| formula | symmetry | case | functional | isomer shift (IS) at the Ir site relative to Ir metal [mm/s] |
|---|---|---|---|---|
| BaIrSn | P2_1/c | Mössbauer signal from 193Ir nuclei | DFT (r2SCAN) | 0.29 |
| Ta5Mo4Ir | P4/mmm | Mössbauer signal from 193Ir nuclei | DFT (r2SCAN) | 1.36 |